Simulation summary

According to PBEsol, with HSE06's band energies, CuPt-ordered Ga0.5Al0.5As has a hole transport relaxation time τh of 76 fs, a hole mobility parallel to the c axis of a uniaxial crystal of 220 cm²/Vs, a full-matrix-element hole mobility along the axis where it is largest of 300 cm²/Vs, a thermopower magnitude at a hole density of 10¹⁸ cm⁻³ from the same model of 400 uV/K, a hole density-of-states effective mass (HSE06 bands) of 0.61 m_0 and a μn in the basal plane of a hexagonal, trigonal or tetragonal structure of 5300 cm²/Vs.